Simulation summary

Formula; Space group; Case; Method; Remark; Result
LaAuZn2In; I-4m2; -; r²SCAN; -; "interband contribution to ε_2 at 3 eV 9.9; interband contribution to ε_2 at 5 eV 7.8"
BaTi4O9; Pmmn; -; r²SCAN; -; "hole Fröhlich polaron binding energy 434 meV; electron Fröhlich polaron binding energy 308 meV"
Li2CaNpS4; I-4m2; -; r²SCAN; -; calculated energy band gap 1.26 eV
YHf2Zn6; P6/mmm; -; r²SCAN; -; "number of 4d electrons per yttrium atom in filled states 2.8; mean energy of the filled yttrium 4d states measured from the Fermi level -2.15 eV; number of 5d electrons per hafnium atom in filled states 3.7; mean energy of the filled hafnium 5d states measured from the Fermi level -1.86 eV; number of 3d electrons per zinc atom in filled states 9.9; mean energy of the filled zinc 3d states measured from the Fermi level -7.31 eV"
ZrZnAl2; P4/mmm; -; HSE; without LO-TO splitting; maximum zone-center phonon frequency (no LO-TO splitting) 328 cm⁻¹
FeCo; Imma; -; r²SCAN; -; "average atomic basin volume of iron from Bader analysis 11.1 Å^3; average atomic basin volume of cobalt from Bader analysis 11.7 Å^3"
Ca3Pd2; R-3; (0001)-oriented surface; GGA-PBEsol; -; surface energy γ 0.74 J/m²
CrHfF6; I4/mmm; -; r2SCAN+U; Some of its fitted couplings may be false, so none of these values can be relied on; mean atomic spin moment of chromium including its induced spin density 4 μB
Na2FeTcF8; Cmmm; -; r2SCAN+U; -; volume per atom 13.6 Å³ per atom
Ta2AlB6; P6/mmm; -; r²SCAN; metallic, and in good metals electrons carry most of the heat; "B/G 1.62; longitudinal acoustic velocity 7.28 km s⁻¹; shear sound velocity 4.24 km s⁻¹; average sound speed v_avg 4.70 km s⁻¹; Debye temperature T_D 676 K; amorphous limit of the lattice thermal conductivity 2.0 W m⁻¹ K⁻¹"
MgNiPt2O6; Cmmm; -; r2SCAN+U; -; effective longitudinal optical phonon frequency 47 meV
HfCo2P2; P-3m1; (10-11)-oriented surface, 13.9 Å film; r²SCAN; -; electronic density of states near the Fermi level (within about 0.2 eV) 0.829 states/eV per atom